First-principles data

| Compound | Symmetry | Method | Unscreened plasma frequency [eV] | Root-mean-square Fermi velocity [×10⁵ m/s] | ρλ [×10⁻¹⁶ Ω m²] | Minimum plasma frequency [eV] | Highest plasma frequency ω_p in any direction [eV] | Best-axis ρλ [×10⁻¹⁶ Ω m²] |
|---|---|---|---|---|---|---|---|---|
| Ca2Zn6Sn3 | P-62m, no. 189 | r²SCAN | 3.21 | 6.24 | 31.6 | 2.56 | 4.21 | 19.3 |
| Pd3AuSn | C2/c, no. 15 | r²SCAN | 5.82 | 7.54 | 11.5 | 5.20 | 6.51 | 9.65 |